| Formula | Space group | System | Theory | Remark | Result | expt. |
|---|---|---|---|---|---|---|
| MnSn4Se5 | I4 | - | r²SCAN+rVV10 shifted to the HSE06 gap | - | calculated blueshift of the absorption onset from the bandgap 0.14 eV; lowest photon energy with direct absorption coefficient α$_{dir}$ ≥ 10 μm⁻¹ 1.32 eV; optical absorption coefficient for vertical transitions at a wavelength of 589 nm 54 per μm; ideal PCE at 0.5 μm absorber thickness (direct transitions only) 18.8 % | - |
| tetragonal SrCaCr$_{2}$O$_{8}$ | I$\bar{4}$m2, No. 119 | hole carriers | HSE06 + spin-orbit coupling | The holes are so heavy that they may hop rather than move in bands, which the calculation assumes | S (900 K, doping 1e+18 cm⁻³) 888 μV/K; S (900 K, doping 1e+19 cm⁻³) 690 μV/K; S (900 K, doping 1e+20 cm⁻³) 492 μV/K; S (900 K, doping 1e+21 cm⁻³) 294 μV/K | - |
| SrNi2In9 | P6/mmm | - | r2SCAN | - | CIE L* 86; CIELAB a* (+ red, − green) 1; CIELAB b* 1; metric chroma C*$_{ab}$ 2 | - |
| monoclinic Mg$_{4}$Zn$_{3}$Ga$_{4}$ | P2/m, No. 10 | - | r2SCAN | - | electronic density of states at the Fermi level N(E$_{F}$) 0.27 per eV per atom | - |
| Cs2LiNF6 | Fm-3m | at 3 GPa | HSE06 | without LO-TO splitting | maximum zone-center phonon frequency (no LO-TO splitting) 466 cm⁻¹ | - |
| rhombohedral IrF$_{3}$(10$\bar{1}$4)/cubic Ca$_{3}$BiN(110) heterojunction, fit 2 | - | - | r²SCAN+rVV10 with HSE06 band edges | - | VBM of IrF$_{3}$ relative to Ca$_{3}$BiN -1.04 eV; CBM of IrF$_{3}$ relative to Ca$_{3}$BiN 1.48 eV | - |
| trigonal Ta$_{2}$Zr$_{2}$CN | P3m1, No. 156 | - | PBEsol | - | intrinsic resistivity at 300 K 70.8 micro-ohm cm | - |
| rhombohedral Ba$_{2}$Ni(BO$_{3}$)$_{2}$ | R$\bar{3}$m, No. 166 | - | r²SCAN+U | - | effective mass of holes in the a–b plane 1.4 m_0; hole effective mass along the c axis 7.8 m_0 | - |
| Cs2PtH4 | P42/mnm | - | r2SCAN | - | Cs-projected mean phonon frequency 52 cm⁻¹; Pt-projected mean phonon frequency 75 cm⁻¹; H-projected mean phonon frequency 1066 cm⁻¹ | - |
| Li2MnSiO4 | Pmn21 | - | r²SCAN+U and HSE06 | - | low-frequency dielectric constant 6.4 | - |
| tetragonal MgCdSi$_{2}$As$_{4}$ | I$\bar{4}$, No. 82 | H$_{i}$ defect, in the growth that favours it most | r²SCAN with HSE06 band edges | - | ΔE$_{f}$(q = +1) with the Fermi energy at the VBM 0.77 eV; ΔE$_{f}$(q = -1) with the Fermi energy at the VBM 2.78 eV | - |
| orthorhombic Sn$_{2}$GeSiO$_{8}$ | Imm2, No. 44 | - | PET-MAD-S 1.6 (machine-learned potential) | - | lowest q = 0 optical phonon frequency ν$_{opt}$ (minus sign if imaginary) 106.1 cm⁻¹ | - |
| monoclinic Ba$_{6}$OSe$_{3}$S$_{2}$ | C2/m, No. 12 | - | r²SCAN+rVV10 | - | C11 94.9 GPa; C12 21.1 GPa; C13 20.2 GPa; C22 73.4 GPa; C23 38.8 GPa; C33 75.1 GPa | - |
| amorphous In$_{20}$Ge$_{24}$Te$_{56}$ (at.%) | - | - | r²SCAN+rVV10 | a learned potential made the glass | phonon heat capacity C$_{v}$(500 K) in the harmonic approximation 0.221 J/g·K; phonon heat capacity C$_{v}$(600 K) in the harmonic approximation 0.222 J/g·K | - |
| BaNiC2 | I-4m2 | - | PBEsol | with most of the surface rearranged | surface energy weighted by Wulff facet area fractions 0.35 J m⁻²; Wulff area fraction of the main facet family 81 %; flatness of the minimum-surface-energy crystal shape 1; degree of elongation of the equilibrium particle shape 2.82; equilibrium crystal shape (ECS) sphericity Ψ 0.76; formation energy of a 5 nm nanoparticle 0.102 eV per atom | - |
| cubic Rb$_{3}$RhH$_{6}$ | Fm$\bar{3}$m, No. 225 | at 6 GPa | DSH | - | calculated direct band gap 6.374 eV | - |
| α-HgS | - | - | r²SCAN+rVV10 | - | CBM effective mass 0.53 m_0 | HgS (zinc blende, F-43m): electron mass = 0.05 m_e |
| tetragonal ZrMnAs$_{2}$ | P4/nmm, No. 129 | - | r2SCAN | - | rigidity modulus 61.1 GPa; Young's modulus E 155 GPa; Poisson's ratio (μ) 0.26; calculated density 7.05 g/cm3; hydrostatic bulk modulus 110 GPa; universal anisotropy index (5G_V/G$_{R}$ + K$_{V}$/K$_{R}$ − 6) 0.19 | - |
| InGeSe3 | P-31m | (10-13) surface, ending in Se over Se, Ge (out of GeSe), Se (out of GeSe), In, Se and Se | r²SCAN+rVV10 | - | mean in-plane tensile surface stress 0.2 N/m | - |
| hexagonal SrPdTe | P$\bar{6}$m2, No. 187 | - | r²SCAN+rVV10 | - | E$_{f}$ -1.28 eV per atom | - |
| I4/mcm Nb5Si3(100) on C2/m Y2Si2O7(110) | - | - | r²SCAN+rVV10 with HSE06 band edges | this method failed a lab check: a barrier's change between two metals on one substrate | n-type Schottky barrier 2.11 eV; p-type Schottky barrier 4.51 eV | - |
| CaLa2Te4 | I-42d | - | HSE06 + spin-orbit coupling | - | Seebeck tensor component S$_{aa}$ at 900 K without doping 283 μV/K; intrinsic S$_{cc}$(900 K) -566 μV/K | - |
| Ra2ScNpO6 | Fm-3m | - | HSE06 | - | calculated minimum direct band gap 2.98 eV | - |
| Li3Tb2ErSe6 | C2/m, #12 | - | r²SCAN shifted to the HSE06 gap | - | refractive index n (λ → ∞) 2.47; optical permittivity ε$_{opt}$ 6.11; RI at 589 nm 2.64; optical anisotropy Δn in the long-wavelength limit 0.110; birefringence Δn at 589 nm 0.150; lowest photon energy with direct absorption coefficient α$_{dir}$ ≥ 1 μm⁻¹ 3.49 eV | - |